First-principles data

When Y4Ir7Si6 (space group Im-3m) is calculated with r2SCAN+SOC, the volume of the unit cell (34 atoms) is 562.5 Å³.

When SRO (space group Cmcm) is calculated with GGA-PBE, the conventional cell volume is 246.8 Å³, the number of atoms in the cell is 20 and the volume per atom is 12.34 Å³.

We ran HSEsol+SOC on yttrium dialuminide (space group P6₃/mmc) and found that its unit cell volume is 239.1 Å³ and its number of formula units Z is 4.

We ran MACE-MPA-0 (machine-learned potential) on InAl₂GaS₆ (space group R3) and found that its cell volume (hexagonal axes) is 569.9 Å³ and its number of formula units Z is 3.

We ran MACE-MPA-0 (machine-learned potential) on strontium titanate (space group R3m) and found that its volume of the unit cell (hexagonal axes) is 185.6 Å³ and its number of atoms in the cell is 15.

When indium niobate (space group I4₁/a) is calculated with MACE-MPA-0 (machine-learned potential), the volume of the unit cell is 288.6 Å³ and the number of atoms in the cell is 24.

We ran r2SCAN+rVV10 on lutetium oxyselenide (space group P6₃/mmc) and found that its volume of the unit cell (Z = 2) is 160.4 Å³ and its volume per atom is 16.04 Å³.

When CuBSi₄N₄ (space group P-43m) is calculated with PET-MAD-S 1.6+D3(BJ) (machine-learned potential), the unit cell volume (10 atoms) is 236.9 Å³.

We ran r²SCAN on CaSbO3 (space group R-3) and found that its unit cell volume (hexagonal axes) is 409.4 Å³, its number of atoms in the cell is 30 and its volume per atom is 13.65 Å³.

We ran GGA-PBEsol on ZnTiO3 (space group Imma) and found that its unit cell volume (Z = 4) is 201.7 Å³.

We ran r2SCAN+rVV10 on Ru2NbIn (space group P4/mmm) and found that its volume of the unit cell is 63.96 Å³ and its number of atoms in the cell is 4.

We ran MACE-MPA-0 (machine-learned potential) on PbSnO₂S (space group P4/mmm) and found that its unit-cell volume (Z = 1) is 89.22 Å³ and its volume per atom is 17.84 Å³.